Computed values

Compound & Space group & Method & Mean Bader basin volume (Sc) [Å³] & Mean Bader basin volume (Rh) [Å³] & Mean Bader basin volume (Cu) [Å³] & Mean Bader basin volume (Al) [Å³] \\
\hline
tetragonal ScRh4CuAl2 & P4/mmm, tetragonal & r2SCAN & 9.0 & 19.6 & 10.7 & 6.2 \\